| formula | symmetry | theory | result |
|---|---|---|---|
| rhombohedral MgS2Sc | R-3m | PBEsol | unit cell volume (hexagonal axes) 206.8 Å³; number of formula units Z 3 |
| cubic In3La | Pm-3m | r²SCAN+rVV10 | unit cell volume 106.3 Å³; number of formula units Z 1 |
| rhombohedral NbY | R-3m | PBEsol | unit cell volume (hexagonal axes, 6 atoms) 134.1 Å³; volume per atom 22.35 Å³ |
| trigonal CdPb2S2Se | P3m1 | HSE12 | unit cell volume 151.1 Å³; number of formula units Z 1 |
| hexagonal AsNV2 | P63/mmc | r2SCAN | unit cell volume (8 atoms) 92.98 Å³; volume per atom 11.62 Å³ |
| trigonal BN6Sc5 | P3m1 | SevenNet-0 (machine-learned potential) | unit cell volume 161.0 Å³; number of atoms in the cell 12; volume per atom 13.41 Å³ |
| BaMoF6 | R-3m | r2SCAN | unit cell volume (hexagonal axes) 358.5 Å³; number of atoms in the cell 24 |
| monoclinic Bi8O19Sr8 | P21/m | r²SCANh | unit cell volume (70 atoms) 1362 Å³ |